First-principles data

[PET-OMat-S (machine-learned potential)] Ta2WSi3C6 in P3m1: cell volume V (Z = 1) = 145.7 Å³, volume per atom = 12.14 Å³
[r²SCAN+rVV10] CdBeTe2 in Cc: cell volume V (Z = 12) = 1332 Å³
[r²SCAN+rVV10] RaPbSn in P-3m1: cell volume V (6 atoms) = 230.9 Å³
[DFT-PBEsol] Mg2HfAu2Ga2 in R-3m: cell volume V (hexagonal axes) = 383.9 Å³, number of atoms in the cell = 21